DFT results

As measured, Ge3N4 (phase not stated) has a static permittivity of 6.5 (film). At the r²SCAN level, gamma-Ge3N4 (Fd-3m, cubic) shows a static dielectric constant of 14.8. According to PBEsol, ordered Mg0.2Zn0.8O (C2/m, monoclinic) (-1% biaxial strain in the (001) plane) has a static dielectric constant of 21.7. At the r²SCAN+rVV10 level, La2SnS4 (Cc) shows a static dielectric constant of 41.6. According to PBE, ordered Mg0.5Zn0.5S0.5Se0.5 (P3m1, trigonal) has a static dielectric constant of 8.8.